At the r2SCAN+rVV10 level, RbScIn2Cl6 (space group R-3) shows a V/N of 30.5 Å³/atom.